DFT results

LuWO4 (I4_1/a, no. 88) / r2SCAN+U shifted to the HSE06 gap / index of refraction at 589 nm for light polarized perpendicular to the c-axis 2.32 / RI at 589 nm (along c) 2.20
Ba3Pb2(BO3)3Br (C222_1, no. 20) / r2SCAN shifted to the HSE06 gap / index of refraction along a at a wavelength of 589 nm 1.97 / refractive index for 589 nm light polarised parallel to the b-axis 1.97 / RI at 589 nm (along c) 1.98